DFT results

When NbRu3VW (P4mm) (ε_biax = -0.8% in the (001) plane) is calculated with PET-MAD-S 1.6 (machine-learned potential), the E(ε) − E(0) is 2.213 meV atom⁻¹ and the ⟨σ_∥⟩ (tension positive) is -3.026 GPa. When triclinic potassium gadolinium molybdate is calculated with DFT-r2SCAN, the K/G is 1.86, the longitudinal speed of sound is 4.23 km/s, the speed of sound (transverse waves) is 2.37 km/s, the average elastic wave velocity v_m is 2.63 km/s, the T_D is 322 K and the minimum lattice thermal conductivity is 0.84 W m-1 K-1. When BaAg2SiTe2S2 (C2) is calculated with r2SCAN+rVV10, the EFG tensor eigenvalue V_zz for Si is 1.44 ×10²¹ V/m², the EFG asymmetry parameter η at the Si site is 0.58, the EFG tensor eigenvalue V_zz for Te is 36.4 ×10²¹ V/m², the EFG asymmetry parameter η at the Te site is 0.81, the EFG tensor eigenvalue V_zz for S is 9.62 ×10²¹ V/m² and the EFG asymmetry parameter η at the S site is 0.84. When Heusler Ag2InY is calculated with DFT-r2SCAN, the ħΩ_p is 4.9 eV, the RMS Fermi speed is 0.74 ×10⁶ m/s, the N_↑(E_F) + N_↓(E_F) is 0.35 per eV per atom, the electron-phonon interaction constant λ_el-ph is 0.39, the λ_tr is 0.43 and the energy below which phonons contribute 50% of the transport coupling constant λ_tr is 6.9 meV. We ran r2SCAN+rVV10 shifted to the HSE06 gap on C12H8Br2N2O2Os (Pc) and found that its direct absorption onset at α = 1 μm⁻¹ is 2.94 eV, its calculated energy difference ΔE (absorption onset minus band gap) is 0.10 eV, its direct absorption onset at α = 10 μm⁻¹ is 3.17 eV, its optical absorption coefficient for vertical transitions at a wavelength of 589 nm is 0.00 per μm and its photovoltaic efficiency limit of a 0.5 μm film from direct optical transitions is 4.0 %. We ran SevenNet-l3i5 (machine-learned potential) on Al2CFe2La2 (C2/m) (ε_biax = -0.8% in the (001) plane) and found that its E(ε) − E(0) is 1.166 meV atom⁻¹ and its ⟨σ_∥⟩ (tension positive) is -1.259 GPa. We ran r2SCAN+rVV10 on MgB (R-3m) and found that its d_NN(B–B) is 1.80 Å and its shortest Mg–B bond length is 2.45 Å. When HfO2 (hafnium oxide) (P42/nmc) is calculated with DFT-r2SCAN, the strongest infrared line wavenumber is 465 cm-1, the IR intensity of the most intense mode is 1537 km/mol, the total infrared absorption intensity is 3122 km/mol and the highest polar LO phonon frequency is 724 cm-1. When Ni2SiO4 (Fd-3m) is calculated with HSE06, on the structure from r2SCAN+U, of the electrons alone, at long wavelengths, the refractive index anisotropy (Δn) is 0.000 and the n is 1.950. In the lab, Ni2SiO4 (orthorhombic, Pnma) shows a refractive index of 1.976 (at 589 nm, least principal value). We ran DFT-r2SCAN on YSc2InO (P4/mmm) (remark: metallic, and in good metals electrons carry most of the heat) and found that its K/G is 1.75, its longitudinal speed of sound is 5.63 km/s, its speed of sound (transverse waves) is 3.21 km/s, its average elastic wave velocity v_m is 3.57 km/s, its T_D is 398 K and its minimum lattice thermal conductivity is 0.94 W m-1 K-1. When Ce2K2S6Ti (C2/m) is calculated with r2SCAN+rVV10, the net spin moment is 0.18 Bohr magnetons per atom. When InIrY3 (Fmmm) is calculated with DFT-r2SCAN, the maximum ρλ over the transport axes is 34.3 ×10⁻¹⁶ Ω m² and the transport spin polarization is 13 %. We ran r2SCAN+rVV10 on C14H10O6U (C2/m) and found that its C11 is 14.4 GPa, its C12 is 4.7 GPa, its C13 is 11.0 GPa, its C22 is 62.4 GPa, its C23 is 17.9 GPa and its C33 is 38.3 GPa. When Mg3N7Zr4 (C2/m) is calculated with DFT-r2SCAN, the mean atomic volume is 11.5 A^3/atom. When BF5Ni (C2/c) is calculated with DFT-HSE06, the calculated E_g is 5.81 eV. We ran DFT-PBEsol on AgLa2Ni (P4/mmm) and found that its lowest ω_opt(Γ) (< 0 if imaginary) is 51.21 cm-1. When C2CuGaV4 (P-6m2) is calculated with DFT-r2SCAN, the Re(ε) at 633 nm is 1.7 and the optical dielectric constant (imaginary part, 633 nm) is 18. When Hf5N7VZr (R3m) is calculated with DFT (LDA) (remark: not the ground state; doubtful), the density of states within about 0.4 eV of the Fermi energy is 0.408 states/eV per atom. When GeSi3 (P-4m2) is calculated with HSE06 + spin-orbit coupling, the thermoelectric power of the undoped crystal parallel to the a axis at 600 K is 246 μV/K, the thermoelectric power of the undoped crystal parallel to the a axis at 900 K is 144 μV/K, the S_c (undoped, 600 K) is -111 μV/K and the S_c (undoped, 900 K) is -27 μV/K. When CuMo4Ti (F-43m) is calculated with DFT (LDA), the mean atomic volume is 15.5 A^3/atom. When a Cd substitutional on Ag in AgBO2 (silver metaborate) (Cc) (in equilibrium with the host's decomposition products) is calculated with r2SCAN with HSE06 band edges, the ΔE_f(q = 0) with the Fermi energy at the VBM is 2.62 eV and the ΔE_f(q = -1) with the Fermi energy at the VBM is 3.52 eV. We ran r2SCAN+rVV10 with HSE06 band edges on interstitial Br in ZnBr2 (I41/acd) and found that its ZPL position for electron capture by a center of charge 0 is 2.39 eV, its relaxation energy for electron capture in charge state 0 is 1.24 eV, its mean phonon energy ħω for electron capture at q = 0 is 19 meV, its lower-bound Huang-Rhys factor for capture of an electron by the defect with charge 0 is 64.0, its classical barrier for nonradiative electron capture in the 0 charge state is 0.26 eV and its peak emission energy E_em for electron capture at charge 0 (if radiative) is 1.14 eV. We ran TPSS on NiZnZr2 (P4/mmm) and found that its mean atomic volume is 17.1 A^3/atom. When PdPtRhSn (F-43m) is calculated with DFT-r2SCAN, the CIE 1976 lightness is 79, the a* is -3, the b* (CIELAB color) is 6 and the C* is 6.